Calculations on VZr15O32 in P1, #1 with r2SCAN+U yield an energy of bipolar splitting of 0.00 eV.
Calculations on Bi2InPd5 in I4/mmm, #139 with r2SCAN yield a reflectance at 450 nm of 59 %, a reflectance at 550 nm of 59 %, a reflectance at 633 nm of 62 % and a reflectance at 650 nm of 62 %.